Calculated properties

The (111) surface of La6NiSn2 (Fm-3m) (17.6 Å film) was studied in hybrid DFT (HSE06), where its density of electronic states g(E) within roughly 0.2 eV on either side of the Fermi level equals 0.895 states/eV per atom.

Ta2W2Cu (I4/mmm, tetragonal) was studied in hybrid DFT (HSE06), where its density of electronic states g(E) within roughly 0.2 eV on either side of the Fermi level equals 0.486 states/eV per atom.